Computed values

[r2SCAN+rVV10] rhombohedral Ge₆Se₃SnTe₄ (space group R3m, no. 160): conventional cell volume (hexagonal axes) = 1086 Å³, number of atoms in the cell = 42, volume per atom = 25.85 Å³
[MACE-MPA-0 (machine-learned potential)] AgCuIn (space group P3m1): unit-cell volume (Z = 1) = 52.88 Å³
[r²SCAN] tetragonal CuTh₂ (space group I4/mcm, no. 140): cell volume V (12 atoms) = 305.5 Å³
[LDA] orthorhombic K₂Li₂Te₄Zr (space group C222, no. 21): unit cell volume (18 atoms) = 563.1 Å³, volume per atom = 31.28 Å³
[MACE-MPA-0 (machine-learned potential)] orthorhombic CuLiZr₄ (space group Cmmm, no. 65): unit cell volume (12 atoms) = 238.5 Å³
[r2SCAN+rVV10] monoclinic O₂SbTl (space group C2/c, no. 15): unit cell volume (16 atoms) = 318.2 Å³, volume per atom = 19.89 Å³
[WC] rock-salt CHf: cell volume = 98.57 Å³, number of atoms in the cell = 8
[r2SCAN+rVV10] cubic KSbSr (space group F4̄3m, no. 216): unit-cell volume = 504.7 Å³, number of atoms in the cell = 12
[r²SCAN] triclinic Ca₂F₁₈Zn₇ (space group P1̄, no. 2): cell volume = 323.2 Å³, number of atoms in the cell = 27
[rev-vdW-DF2] trigonal C₃Ge₂Si₃Sn₂ (space group P3m1, no. 156): unit cell volume (10 atoms) = 166.7 Å³
[PBEsol] ZrVSn (space group I4/mmm): conventional cell volume = 228.7 Å³, number of formula units Z = 4
[LDA] orthorhombic AlFe₃Pt₄ (space group Pmmm, no. 47): unit-cell volume = 106.0 Å³, number of atoms in the cell = 8
[r²SCAN] hexagonal AsLiSr (space group P6₃/mmc, no. 194): unit cell volume (Z = 2) = 142.5 Å³, volume per atom = 23.75 Å³
[PBEsol] trigonal Al₃CoNi₂ (space group P3̄m1, no. 164): unit cell volume (Z = 1) = 69.95 Å³
[PBEsol] tetragonal BaTiO3 (space group P4mm): unit cell volume = 63.27 Å³, number of formula units Z = 1
[r²SCAN] tetragonal Ge₃NiP₄ (space group I4̄2m, no. 121): volume of the unit cell = 301.3 Å³, number of atoms in the cell = 16, volume per atom = 18.83 Å³
[HISS+SOC] orthorhombic GeHfPd (space group Pnma, no. 62): conventional cell volume = 199.6 Å³, number of atoms in the cell = 12
[LDA] tetragonal O₄SiTi (space group I4̄m2, no. 119): cell volume V (12 atoms) = 118.5 Å³
[MACE-MPA-0 (machine-learned potential)] rhombohedral FeO₆Sb₂Sc (space group R3m, no. 160): cell volume V (hexagonal axes, 30 atoms) = 441.5 Å³
[r²SCAN] monoclinic Ag₃Pd₂ (space group C2/m, no. 12): volume of the conventional unit cell = 162.2 Å³, number of formula units Z = 2
[PBE] rhombohedral CaCl₂La₂P₂ (space group R3̄m, no. 166): unit cell volume (hexagonal axes, Z = 3) = 647.9 Å³, volume per atom = 30.85 Å³
[r²SCAN] orthorhombic C₄Lu₂ScTc (space group Immm, no. 71): unit cell volume (Z = 2) = 200.0 Å³
[r2SCAN+rVV10] trigonal AgCoSc₂Sn₂ (space group P3m1, no. 156): unit-cell volume (Z = 1) = 118.6 Å³
[r²SCAN] hexagonal MgNb₂O₄ (space group P6₃/mmc, no. 194): unit cell volume (Z = 4) = 336.6 Å³